Computed values

With rVV10, we obtain for triclinic C4H10O in P1, no. 1 (at 6 GPa) a lowest optical phonon at the zone centre (negative if imaginary) of 106.4 cm⁻¹.

With WC, we obtain for a neutral Zn vacancy defect (VZn) (site 3 of 3) in tetragonal Au4ScZn3 in P4/mmm, no. 123 (32-atom cell, from the pure elements) (remark: doubtful: it includes the strain energy of another functional's geometry) a formation energy of 1.3 eV.

With r²SCAN+U shifted to the HSE06 gap, we obtain for Mg2Mo3O8 in P63mc a refractive index at 589 nm (across c) of 2.92 and a refractive index at 589 nm (along c) of 2.21.

Calculations on CsRb2IrF6 in Pmmn with r²SCAN yield an energy above hull of 34 meV/atom, a cohesive energy of 3.94 eV/atom, a density of 4.70 g/cm³ and a formation energy with spin-orbit coupling of -2.493 eV/atom.

With r²SCAN, we obtain for orthorhombic Cu3GaLa2 in Fmmm, no. 69 a volume of 22 Å³ per atom.

With r²SCAN+rVV10, we obtain for ZnBeTe2 in Pmc21 a spontaneous polarisation of 54.9 μC/cm², a switching barrier upper bound of 251 meV/atom, a polar well depth upper bound of 251 meV/atom, an ideal switching field upper bound of 40.9 MV/cm and a non-polar reference's energy above the crystal of 251 meV/atom.

With r²SCAN+rVV10, we obtain for Cs2ZnCl4 in Pnma an energy above hull of 0.0 meV/atom, a cohesive energy of 3.26 eV/atom and a density of 3.50 g/cm³. When Cs2ZnCl4 (Pnma) is measured, the density is 3.329 g/cm³ (pycnometry).

With r²SCAN+rVV10, we obtain for monoclinic Mg4N11Zr7 in C2/m, no. 12 a bulk modulus of 222 GPa.